Computed values

We ran MACE-MPA-0 (machine-learned potential) on tetragonal YPd5Se [P4/mmm] and found that its volume is 17.8 Å³ per atom.
We ran HSE06 on the (010) facet of monoclinic HgIn2PbCl4 [C2/m] (8.7-Å-thick slab) and found that its surface electron affinity (EA) is 2.83 eV.
When trigonal ordered In0.75Al0.25As [P3m1] (+0.75% (0001) biaxial strain) is calculated with r2SCAN, the lowest zone-centre optic mode frequency (negative when imaginary) is 38.52 cm^-1.
We ran r2SCAN+rVV10 on rhombohedral FrTlH [R-3m] and found that its average atomic basin volume of francium from Bader analysis is 44.9 Å^3, its average atomic basin volume of thallium from Bader analysis is 35.7 Å^3 and its average atomic basin volume of hydrogen from Bader analysis is 14.0 Å^3.
We ran HSE06 with spin–orbit coupling on p-type transport in orthorhombic Ba4BiInO8 [Cmmm] and found that its Seebeck coefficient at 600 K and a carrier concentration of 1e+18 cm⁻³ is 705 uV/K, its Seebeck coefficient at 600 K and a carrier concentration of 1e+19 cm⁻³ is 507 uV/K, its Seebeck coefficient at 600 K and a carrier concentration of 1e+20 cm⁻³ is 310 uV/K and its Seebeck coefficient at 600 K and a carrier concentration of 1e+21 cm⁻³ is 126 uV/K.
When cubic LiZr3Pd2N [Fd-3m] is calculated with r2SCAN, the average surface energy γ_avg of the Wulff particle is 1.49 J m⁻², the fractional area of the dominant set of symmetry-equivalent faces on the Wulff polyhedron is 72 %, the flatness of the minimum-surface-energy crystal shape is 1, the elongation of the equilibrium crystal shape is 1, the Wulff shape sphericity Ψ is 0.92 and the E_f of a 5 nm nanoparticle is -0.751 eV atom⁻¹.
When trigonal SrPtSbO6 [P312] (evaluated at temperature T = 600 K) is calculated with r2SCAN, the frequency at 50% cumulative lattice thermal conductivity for 100 nm grains is 65 cm^-1 and the frequency at 90% cumulative lattice thermal conductivity for 100 nm grains is 167 cm^-1.
We ran r2SCAN on La2AuZn3 [Fmmm] and found that its average atomic basin volume of lanthanum from Bader analysis is 23.0 Å^3, its average atomic basin volume of gold from Bader analysis is 28.8 Å^3 and its average atomic basin volume of zinc from Bader analysis is 21.0 Å^3.